Computed values

DFT (LDA) gives ScGdSi4 [I-4m2] (remark: another spin order may be lower) a net magnetic moment of 6.79 μB/formula unit.